DFT results

AlVGe (space group P3212, No. 153)
functional: r²SCAN
remark: metallic, and in good metals electrons carry most of the heat
ratio of bulk modulus to shear modulus: 1.45
longitudinal speed of sound: 6.32 km s⁻¹
transverse sound velocity: 3.79 km s⁻¹
mean acoustic wave velocity: 4.19 km s⁻¹
TD: 511 K
theoretical minimum κL: 1.3 W/(m K)

CaScTe2 (space group R-3m)
functional: r²SCAN+rVV10
electric field gradient Vzz at Ca: -0.09 ×10²¹ V/m²
η of the EFG at Ca: 0.00
Ca quadrupolar coupling magnitude: 0.084 MHz
highest ν_NQR(Ca): 0.018 MHz
electric field gradient Vzz at Sc: -0.37 ×10²¹ V/m²
η of the EFG at Sc: 0.00

Ga2Al2C3 (space group R-3m)
functional: HSE
calculated minimum direct energy gap: 2.78 eV
calculated SOC-corrected band gap: 1.10 eV
mass per unit volume: 4.57 g/cm^3
energy relative to competing phases: 259 meV/atom

AlRh4 (space group I4/m, No. 87)
functional: r²SCAN
n(Rh 4d) per atom summed over filled states: 8.2
barycentre of the filled part of the Rh 4d band referenced to the Fermi energy: -2.93 eV
n(Al 3p) per atom summed over filled states: 2.1
barycentre of the filled part of the Al 3p band referenced to the Fermi energy: -3.95 eV

Rb2BrF (space group P4/nmm, No. 129)
functional: r²SCAN+rVV10
hole effective mass in the ab plane: 5.4 m_e
hole effective mass along the c axis: 6.0 m_e

PtTi2Si2 (space group P4/mbm, No. 127)
functional: r²SCAN
calculated electronic band gap: 0.00 eV

TaMnFeCo (space group F-43m)
functional: r²SCAN
density of states at the Fermi energy: 0.44 per eV per atom

GaF2 (space group C2/c), electrons
functional: HSE06 with spin–orbit coupling
Seebeck coefficient S at T = 600 K and doping concentration 1e+18 cm⁻³: -509 μV K⁻¹
Seebeck coefficient S at T = 600 K and doping concentration 1e+19 cm⁻³: -313 μV K⁻¹
Seebeck coefficient S at T = 600 K and doping concentration 1e+20 cm⁻³: -135 μV K⁻¹

PbLu2Se4 (space group Pnma)
functional: r²SCAN+rVV10
n(Se 4p) per atom summed over filled states: 4.7
Se 4p-band center vs. VBM (occupied states): -2.04 eV

CuZnS2 (space group P3m1)
functional: r²SCAN
average volume per atom: 18.4 Å³/atom

Ca2Ru2Ga3 (space group C2/m)
functional: r²SCAN
C44: 86.3 GPa
C55: 37.6 GPa
C66: 28.7 GPa
C15: -6.3 GPa
C25: 22.8 GPa
C35: 26.6 GPa

TbGeSe3 (space group P21/c, No. 14)
functional: r²SCAN+D4
remark: 4f levels left out
calculated electronic band gap: 0.39 eV

AlGaZnTeSe3 (space group P1, No. 1)
functional: r²SCAN+rVV10 and r²SCAN
remark: signs depend on the cell's orientation
d11 coefficient: -0.7 pC/N
d12 coefficient: -0.1 pC/N
d13 coefficient: 0.3 pC/N
d14 coefficient: 1.8 pC/N
d15 coefficient: 1.0 pC/N
d16 coefficient: -0.3 pC/N

Sn4N5 (space group C2/m, No. 12)
functional: SevenNet-l3i5 (machine-learned potential)
formation enthalpy: 0.35 eV per atom

Mg5Eu3Si5 (space group Pnma, No. 62)
functional: r²SCAN
calculated electronic band gap: 0.00 eV

CrP2 in contact with β-Ga2O3 (001)
functional: r²SCAN with HSE06 band edges
remark: this method failed its lab check
n-type SBH: 0.05 eV
p-type SBH: 4.14 eV